DFT results

| Formula | Case | Method | Remark | Formation energy of the +2 charge state [eV] | Formation energy of the +1 charge state [eV] | Formation energy of the 0 charge state [eV] | Formation energy of the -1 charge state [eV] | Formation energy of the -2 charge state [eV] |
|---|---|---|---|---|---|---|---|---|
| Al₂₅O₆₂.₅Si₁₂.₅ glass | substitutional Cr impurity at the Si site (CrSi), mean over sites, Fermi level at the valence band's top, against bcc Cr and Si | DFT-r2SCAN | the same calculation in HSE06 failed its lab check; a learned potential made the glass | 3.13 | 2.58 | 3.25 | 5.53 | 9.75 |